Calculated properties

At the DFT (PBEsol) level, Au4MnHf in No. 12 ([010], [100] shear strain component = +3%) shows a density of states within about 0.2 eV of the Fermi level of 0.382 states/eV per atom, a spin polarisation near the Fermi level of 31.81 %, a largest spin moment on one atom of 4.005 μB, an energy relative to the unstrained cell of 3.863 meV/atom and a shear stress of 2.408 GPa.

At the r²SCAN-L level, Ti2NbZr3Ge4 in No. 38 (+0.8% biaxial strain parallel to (100)) shows a density of states within about 0.2 eV of the Fermi level of 0.804 states/eV per atom.